Calculations on a self-trapped hole in orthorhombic La2 O4 Se1 Si1 (Pbcm, no. 57) with r²SCAN yield a trapping energy of 0.40 eV, a level energy relative to the VBM (E − E_VBM) of 1.40 eV and a distortion energy E_dist of 1.00 eV.

With r2SCAN+rVV10, we obtain for a self-trapped hole in monoclinic Cu2 Ga1 In1 Se2 Te2 (C2, no. 5) (remark: no self-trapped carrier was found) a trapping energy of 0.00 eV.

Calculations on a self-trapped electron in corundum-type gallium oxide with r²SCAN (remark: no self-trapped carrier was found) yield a trapping energy of 0.00 eV.

With r²SCAN, we obtain for a self-trapped hole in monoclinic Ge2 K2 O7 Zr1 (C2/c, no. 15) a trapping energy of 1.11 eV, a level energy relative to the VBM (E − E_VBM) of 2.66 eV, a distortion energy E_dist of 1.55 eV and a barrier height for site-to-site hopping of 0.09 eV.